We ran HLE17 on C₂₈H₂₂O₂S₄ [P2₁/c] (at 1 GPa) and found that its electron effective mass is 3.12 m0.

We ran r2SCAN+rVV10 on RbPSe₆ [Pca2₁] and found that its electron effective mass is 2.90 m0.

We ran DFT-HSE06 on Pb2SnSiP4 [I-4] and found that its electron effective mass is 0.28 m0.

When CsHoMnCl6 [P312] is calculated with r2SCAN+U+rVV10, the electron effective mass is 6.00 m0.

We ran r2SCAN+rVV10 on PtFr₂H₄ [I4/mmm] and found that its electron effective mass is 0.49 m0.

When AlKGe₃O₈ [Cm] is calculated with DFT-r2SCAN, the electron effective mass is 0.38 m0.

When ScAuSe₂ [P3m1] is calculated with DFT-PBEsol, the electron effective mass is 0.17 m0.

When delafossite CuScO₂ [R3̄m] is calculated with DFT-r2SCAN, the electron effective mass is 0.70 m0.

We ran HISS on CdSrF₄ [I4₁/a] and found that its electron effective mass is 0.55 m0.

When YSeF [P6̄m2] is calculated with DFT-r2SCAN, the electron effective mass is 0.35 m0.

When Ti₂ZrBa₃O₉ [Pmm2] (+1% biaxial strain in the (010) plane) is calculated with DFT (LDA), the electron effective mass is 0.68 m0.

We ran SCAN+rVV10 on K₅CsSb₂ [P3m1] and found that its electron effective mass is 0.17 m0.

When Y2BiRuO8 [Cmmm] is calculated with DFT-r2SCAN, the electron effective mass is 6.60 m0.

We ran r2SCAN+rVV10 on SnK₅As₃ [P2₁/c] and found that its electron effective mass is 0.21 m0.

We ran r2SCAN+rVV10 on CdMgPbCl₆ [P3̄1c] and found that its electron effective mass is 1.10 m0.

When Na3Ba2EuBiSb2 [Amm2] is calculated with r2SCAN+rVV10, the electron effective mass is 0.27 m0.